First-principles data

crystal  symmetry  case  functional  remark  surface energy per unit area [J/m^2]
(110)-oriented Cs<sub>3</sub>BrI<sub>2</sub> surface  P4/mmm  12.5 Å film  RPBE  doubtful: it includes the strain energy of another functional's geometry  0.04
(10-10)-oriented ThTc<sub>2</sub> surface  P6<sub>3</sub>/mmc  -  DFT (PBE)  -  1.82
BCuPt3 (01-11)  P3m1  -  DFT (r2SCAN)  -  1.31
(100)-oriented HfGeO<sub>4</sub> surface  Cmmm  12.9 Å film  DFT (r2SCAN)  -  1.11